DFT results

According to r2SCAN meta-GGA, monoclinic Tl2TaCl2Br4 [C2/m] has a unit cell volume (18 atoms) of 543.9 Å³. At the r2SCAN meta-GGA level, rhombohedral Ba2Mg3Zn [R-3m] shows a volume of the conventional unit cell (hexagonal axes) of 570.2 Å³, a number of formula units Z of 3 and a volume per atom of 31.68 Å³. According to r2SCAN meta-GGA, cubic ZrMn [Fd-3m] has a cell volume of 1784 Å³ and a number of atoms in the cell of 96. At the r2SCAN meta-GGA level, Sc8CuGa2 [C2/m] shows a conventional cell volume (Z = 2) of 467.7 Å³. According to r2SCAN+D3(BJ), tetragonal LiIn2AsS2 [I-4m2] has a cell volume V of 289.4 Å³, a number of atoms in the cell of 12 and a volume per atom of 24.12 Å³. At the PET-OMAD-S (machine-learned potential) level, monoclinic Zr6Cu2PN [C2/m] shows a unit cell volume (20 atoms) of 351.6 Å³ and a volume per atom of 17.58 Å³. At the r2SCAN meta-GGA level, orthorhombic MnNi5Pt6 [Cmmm] shows a cell volume (Z = 2) of 321.4 Å³ and a volume per atom of 13.39 Å³. At the r2SCAN+rVV10 level, orthorhombic In6P2As3Sb [Pmm2] shows a cell volume V of 338.4 Å³, a number of atoms in the cell of 12 and a volume per atom of 28.20 Å³.